DFT results

Ti5VC6 in C2/m, Ti and V on each other's sites, charge: 0 by r²SCAN → energy to exchange two nearby atoms 0.03 eV